First-principles data

* ScWO$_{4}$ (P2$_{1}$): r2SCAN+U mass density 7.00 g cm⁻³, decomposition energy (negative if stable) 32 meV/atom
* Hf2VCN2 (P3m1): DFT-r2SCAN mass density 11.35 g cm⁻³, mean nearest-neighbour (NN) spacing 2.172 Å, unit cell dimension a 3.172 Å, lattice parameter c 7.526 Å, mean Hf-site bond distance (CN = 6) 2.243 Å
* ZrTi2N (Cmmm): DFT-r2SCAN mass density 5.51 g cm⁻³, decomposition energy (negative if stable) -14 meV/atom, cohesive energy of the solid 6.07 eV per atom, electronic DOS g(E$_{F}$) 0.37 per eV per atom
* antiperovskite Sc$_{3}$InC (Pm$\bar{3}$m): DFT-r2SCAN mass density 4.64 g cm⁻³, cohesive energy of the solid 5.23 eV per atom, electronic DOS g(E$_{F}$) 0.07 per eV per atom
* NaSr$_{2}$Ni$_{3}$ (P6$_{3}$/mmc): DFT-r2SCAN mass density 3.69 g cm⁻³, cohesive energy of the solid 3.13 eV per atom, electronic DOS g(E$_{F}$) 0.70 per eV per atom
* MnNi2N (Pbcm): r2SCAN+rVV10 mass density 7.75 g cm⁻³, decomposition energy (negative if stable) 78 meV/atom, cohesive energy of the solid 4.77 eV per atom, electronic DOS g(E$_{F}$) 0.50 per eV per atom
* HgSe (Cmcm): optB86b-vdW mass density 7.91 g cm⁻³, decomposition energy (negative if stable) 62 meV/atom; vs observed: HgSe (sphalerite, F-43m): density = 8.25 g/cm³
* Li$_{2}$CeBr$_{2}$Cl$_{4}$ (C2/m): r2SCAN+rVV10 mass density 3.28 g cm⁻³, decomposition energy (negative if stable) 39 meV/atom, cohesive energy of the solid 3.80 eV per atom
* ZnMn$_{4}$Fe$_{2}$O$_{7}$ (P$\bar{1}$): r2SCAN+U mass density 5.70 g cm⁻³
* Ti2FeSi2 (P4/mbm): DFT-r2SCAN mass density 4.93 g cm⁻³, cohesive energy of the solid 5.34 eV per atom, electronic DOS g(E$_{F}$) 0.421 per eV per atom
* cinnabar (HgS) (P3221): r2SCAN+rVV10 mass density 8.11 g cm⁻³, cohesive energy of the solid 2.15 eV per atom; vs observed: density = 8.1 g/cm³ (alpha, 298 K); HgS (F-43m): cohesive energy = 95 kcal/mol (four-coordinate structure)
* Li$_{4}$MnF$_{8}$ (P2): r2SCAN+U mass density 2.77 g cm⁻³, decomposition energy (negative if stable) 60 meV/atom
* Ba$_{3}$InB$_{9}$O$_{18}$ (P6$_{3}$/m): r2SCAN+rVV10 mass density 4.22 g cm⁻³, decomposition energy (negative if stable) 18 meV/atom, cohesive energy of the solid 6.59 eV per atom
* LaN (Pnma): DFT-r2SCAN mass density 6.79 g cm⁻³, decomposition energy (negative if stable) 12 meV/atom, cohesive energy of the solid 5.88 eV per atom; vs observed: LaN (Fm-3m): density = 6.73 g/cm³, cohesive energy = 6.26 eV per atom
* Li2GeO3 (C2/m): DFT-r2SCAN mass density 4.45 g cm⁻³, decomposition energy (negative if stable) -42 meV/atom, cohesive energy of the solid 4.73 eV per atom; vs observed: Li2GeO3 (Cmc21): density = 3.53 g/cm³ (294 K)
* La2NiIrSi6 (P4mm): r2SCAN+rVV10 mass density 6.65 g cm⁻³, decomposition energy (negative if stable) 3 meV/atom, cohesive energy of the solid 5.78 eV per atom, electronic DOS g(E$_{F}$) 0.30 per eV per atom